Simulation summary

At the r2SCAN+rVV10 level, rhombohedral Na3Y3PaSe8 in R-3m shows an average electron effective mass of 0.90 mₑ. According to r2SCAN+rVV10, triclinic C19H18O3 in P-1 has an average electron effective mass of 15.00 mₑ. According to LDA, monoclinic KRbLaYS4 in P2/m (remark: doubtful) has an average electron effective mass of 0.55 mₑ. According to SG4, monoclinic Rb2LaBiS4 in P2/m has an average electron effective mass of 0.41 mₑ. According to r²SCAN, orthorhombic BaLaScO4 in Pnma has an average electron effective mass of 0.81 mₑ. According to r²SCAN, monoclinic Ba3CaPa2N6 in C2/m has an average electron effective mass of 0.48 mₑ. According to SCAN, tetragonal Pb3MgS4 in P4/mmm (+1% biaxial strain in the (001) plane) has an average electron effective mass of 0.17 mₑ. According to r2SCAN+rVV10, triclinic Ge4S7O in P1 has an average electron effective mass of 0.84 mₑ. According to r2SCAN+U, rhombohedral Co3Sb4O6F6 in R3 has an average electron effective mass of 0.60 mₑ. According to r2SCAN+rVV10, Na2HgSnSe4 in I-4 has an average electron effective mass of 0.25 mₑ. At the SCAN level, rhombohedral K4CdAsP in R3m shows an average electron effective mass of 0.27 mₑ. According to r2SCAN+U+rVV10, trigonal KYVBr6 in P-31c has an average electron effective mass of 9.20 mₑ. At the r²SCAN level, Cu6TaVS8 in P-4m2 shows an average electron effective mass of 2.10 mₑ. According to r2SCAN+D3(BJ)-ATM, tetragonal Zr2Pt2GaBi in I-42d has an average electron effective mass of 0.84 mₑ. At the r²SCAN level, orthorhombic Li2NpSe3 in Cmmm shows an average electron effective mass of 6.30 mₑ. According to r²SCAN, monoclinic AlP2O6F in C2/c has an average electron effective mass of 0.54 mₑ. According to r²SCAN, rhombohedral GdCoH6 in R-3m has an average electron effective mass of 0.75 mₑ. At the r²SCAN level, rhombohedral Cs2Zr(IO3)6 in R-3 shows an average electron effective mass of 3.00 mₑ. At the r2SCAN+rVV10 level, rhombohedral VHSe2 in R3m shows an average electron effective mass of 0.97 mₑ. At the r²SCAN level, monoclinic Ba2EuPaO6 in P2_1/c shows an average electron effective mass of 14.00 mₑ. According to r2SCAN+rVV10, monoclinic CsRbGeSe2S in C2/m has an average electron effective mass of 1.20 mₑ. At the LDA level, ScGaAlN3 in Imm2 shows an average electron effective mass of 0.48 mₑ. According to LDA, ScInAl2N4 in Cm has an average electron effective mass of 0.60 mₑ. At the r2SCAN+U level, cubic Rb2UNbO6 in Fm-3m shows an average electron effective mass of 2.40 mₑ. According to r2SCAN+rVV10, tetragonal Cs2SrCaBi2 in P-4m2 has an average electron effective mass of 0.20 mₑ. At the r²SCAN level, CaBi2TiO6 in P-6m2 shows an average electron effective mass of 0.99 mₑ. At the r2SCAN+rVV10 level, orthorhombic CsK2TeCl in Cmcm shows an average electron effective mass of 0.37 mₑ. At the r2SCAN+rVV10 level, CaB5O8(OH)·H2O in P21/c shows an average electron effective mass of 0.74 mₑ. At the PBEsol level, trigonal SrMn2Cl6 in P-31m (remark: doubtful) shows an average electron effective mass of 2.35 mₑ. According to r²SCAN, monoclinic KY(NH2)4 in C2/c has an average electron effective mass of 0.50 mₑ. According to r2SCAN+U, Ca6Ni5O15 in P21 has an average electron effective mass of 12.00 mₑ. According to r2SCAN+rVV10, monoclinic RbBaMnS4 in P2_1/m has an average electron effective mass of 1.00 mₑ.